First-principles data

monoclinic intermetallic La3AgSn3 (C2/m) | DFT-r2SCAN | shear modulus 33.5 GPa | Young's modulus 84.9 GPa | Poisson's ratio 0.27 | density ρ 7.02 g/cm^3 | bulk modulus B 60.3 GPa | universal elastic anisotropy index 0.39